According to PBEsol, PdHfSi (space group Pnma) has a frequency of the lowest Γ-point optical mode (negative values denote imaginary frequencies) of 104.6 cm^-1, an average linear CTE at 300 K of 7.909 ppm/K, an average Grüneisen parameter at 300 K of 1.848, a heat capacity Cp at 300 K of 68.82 J/(mol K) and a 298.15 K entropy of 89.28 J/(mol K).